DFT results

Within PET-OMat-S (machine-learned potential), wurtzite MgSe [P63mc] is found to have a cell volume (4 atoms) of 107.8 Å³.
CaTl2GeSe4 [I-42m] was studied in HSE06 hybrid DFT, where its cell volume (Z = 2) equals 463.9 Å³ and its volume per atom equals 28.99 Å³.
Within SevenNet-0 (machine-learned potential), In<sub>3</sub>Ag<sub>3</sub>Y<sub>3</sub>SrBa<sub>2</sub> [Imm2, No. 44] is found to have a unit-cell volume of 731.5 Å³ and a number of atoms in the cell of 24.
Within r2SCAN meta-GGA, GaZn<sub>3</sub>Ni<sub>12</sub>N<sub>3</sub> [R-3m, No. 166] is found to have a cell volume (hexagonal axes, Z = 3) of 597.4 Å³ and a volume per atom of 10.48 Å³.
Within PET-OMAD-S (machine-learned potential), Zr<sub>3</sub>HfC<sub>2</sub>N<sub>2</sub> [Cm, No. 8] is found to have a volume of the unit cell of 194.2 Å³ and a number of atoms in the cell of 16.
La(H2PO2)3·H2O [P-1] was studied in r2SCAN+rVV10, where its conventional cell volume (Z = 2) equals 434.3 Å³.
Within DFT (PBEsol), Ti2V2Mn2FeCo [P4mm] is found to have a unit cell volume (8 atoms) of 95.64 Å³.
Within r2SCAN meta-GGA, Ti2RuAl [Fm-3m] is found to have a unit-cell volume (Z = 4) of 242.2 Å³ and a volume per atom of 15.14 Å³.